formula & symmetry & system & method & remark & result \\
\hline
rubidium sodium cerium fluoride Rb3Na2CeF9 & P-3m1, No. 164 & - & hybrid DFT (HSE06) & - & theoretical minimum direct band gap 3.26 eV; theoretical band gap in the presence of spin-orbit coupling 3.18 eV \\
Gd5O4(TeO3)2Cl3 & C2/m, No. 12 & - & r2SCAN shifted to the HSE06 gap & - & RI (long-wavelength limit) 1.97; clamped-ion dielectric permittivity ε(∞) 3.88; index of refraction at 589 nm 2.01; birefringence in the long-wavelength limit 0.089; birefringence at 589 nm 0.098; V_d 34 \\
intermetallic MgZrCo(001) & Cmcm, No. 63 & t_film = 11.9 Å & DFT (r2SCAN) & - & near-Fermi-level density of states (DOS, window half-width ≈ 0.2 eV) 0.826 states/eV per atom \\
zinc indium tin arsenide ZnIn2SnAs4 & I-42m, No. 121 & - & r2SCAN+rVV10 & - & 1D u_rms(Zn) at 298 K 0.116 angstrom; 1D u_rms(In) at 298 K 0.108 angstrom; 1D u_rms(Sn) at 298 K 0.099 angstrom; 1D u_rms(As) at 298 K 0.099 angstrom \\
Li2CuPS4 & I-42m, No. 121 & - & HSE06+BSE & - & binding energy of the first direct exciton 0.365 eV; optical gap (lowest bright exciton) 2.706 eV; strong-absorption onset (α = 10 μm⁻¹) 2.615 eV; 589 nm reflectivity 20.50 %; index of refraction at 589 nm 2.655 \\
Au6Ge2Bi & C2/m, No. 12 & - & DFT (r2SCAN) & - & abs. cross section per particle volume (small sphere in water, 400–700 nm) 12 μm²/μm³; abs. cross section per particle volume (small sphere in water, 700–1350 nm) 2.4 μm²/μm³ \\
BaCaBiPO6 & R3, No. 146 & - & MACE-MPA-0+D3(BJ) (machine-learned potential) & without LO-TO splitting & highest-frequency Γ mode without LO–TO splitting 705 cm⁻¹ \\
CaMgTe2O8 & P-3m1, No. 164 & - & vdW-DF3-opt1 & doubtful & hole effective mass (harmonic mean over directions) 6.407 m₀ \\